Calculated properties

crystal, symmetry, theory, result
wurtzite cadmium sulfide, -, PET-OMat-S (machine-learned potential), unit cell volume 104.7 Å³; number of atoms in the cell 4
monoclinic Cd3ZnS3Se, #6, PET-MAD-S 1.6+D3(BJ) (machine-learned potential), unit cell volume 194.0 Å³; number of formula units Z 1; volume per atom 24.25 Å³
K2Mg3Te4, Pm, r²SCAN+rVV10, unit cell volume 614.9 Å³; number of atoms in the cell 18; volume per atom 34.16 Å³
MgNiSn, P4/nmm, DFT (r2SCAN), unit cell volume (6 atoms) 110.7 Å³